F on O's site next to a vacancy of O in rutile TiO2 (P42/mnm) was studied in DFT-r2SCAN (remark: sensitive to the host's soft mode; F_O–v_O(+3) may not be converged), where its ΔE relative to the closest pair (lowest found, q = +3, d = 3.9 Å) equals 0.79 eV, its ΔE relative to the closest pair (lowest found, q = +3, d = 3.96 Å) equals 0.98 eV and its ΔE relative to the closest pair (lowest found, q = +3, d = 4.45 Å) equals 0.02 eV.
A pair made of an Al-for-Hf substitution and a N-for-O substitution in monoclinic HfO2 was studied in DFT-r2SCAN, where its ΔE relative to the closest pair (lowest found, q = -2, d = 3.84 Å) equals -0.21 eV, its ΔE relative to the closest pair (lowest found, q = -2, d = 4.02 Å) equals -0.08 eV, its ΔE relative to the closest pair (lowest found, q = -2, d = 4.24 Å) equals -0.24 eV, its ΔE relative to the closest pair (lowest found, q = -2, d = 4.36 Å) equals -0.22 eV, its ΔE relative to the closest pair (lowest found, q = -2, d = 4.45 Å) equals -0.09 eV and its ΔE relative to the closest pair (lowest found, q = -2, d = 4.49 Å) equals -0.21 eV.
A pair made of a C antisite on the Si site and a Cl-for-C substitution in 4H-SiC was studied in DFT-r2SCAN (remark: C_Si–Cl_C can rearrange into a lower defect), where its ΔE relative to the closest pair (lowest found, q = +3, d = 3.61 Å) equals 1.70 eV.
A pair made of a N-for-O substitution and a Si-for-Sc substitution in cubic Sc2O3 was studied in DFT-r2SCAN, where its ΔE relative to the closest pair (lowest found, q = 0, d = 3.68 Å) equals 0.61 eV, its ΔE relative to the closest pair (lowest found, q = 0, d = 3.9 Å) equals 0.52 eV, its ΔE relative to the closest pair (lowest found, q = 0, d = 4.16 Å) equals 0.58 eV, its ΔE relative to the closest pair (lowest found, q = 0, d = 4.17 Å) equals 0.59 eV, its ΔE relative to the closest pair (lowest found, q = 0, d = 4.18 Å) equals 0.62 eV and its ΔE relative to the closest pair (lowest found, q = 0, d = 4.2 Å) equals 0.56 eV.
Within DFT-r2SCAN, As on Si's site next to P on Si's site in zinc-blende SiGe (F-43m) (an ordered alloy) (remark: As_Si–P_Si can rearrange into a lower defect) is found to have a ΔE relative to the closest pair (lowest found, q = +2, d = 5.55 Å) of -0.07 eV.
A pair made of a Hf-for-Al substitution and a Zr-for-Al substitution in alpha-Al2O3 was studied in DFT-r2SCAN, where its ΔE relative to the closest pair (lowest found, q = +2, d = 3.85 Å) equals 0.17 eV.
Li on Ga's site next to a vacancy of N in wurtzite GaN (P63mc) was studied in DFT-r2SCAN, where its ΔE relative to the closest pair (lowest found, q = +1, d = 3.23 Å) equals 0.99 eV, its ΔE relative to the closest pair (lowest found, q = +1, d = 3.73 Å) equals 1.40 eV, its ΔE relative to the closest pair (lowest found, q = +1, d = 3.74 Å) equals 1.45 eV and its ΔE relative to the closest pair (lowest found, q = +1, d = 4.54 Å) equals 1.42 eV.